crystal, symmetry, method, net moment [μB/formula unit]
AsCuGeTe, I212121, r2SCAN+rVV10, 0.00